compound & space group & functional & remark & surface ionisation energy (IE) of the most stable crystal face calculated with HSE06 [eV] & surface electron affinity χ calculated with HSE06 [eV] \\
\hline
(11-2)-oriented HgAg2GeSe3S surface & No. 8 & HSE06, as a correction to r²SCAN+rVV10 & a learned potential puts a cut that couldn't be used 0.07 J/m² lower & 5.84 & 4.99 \\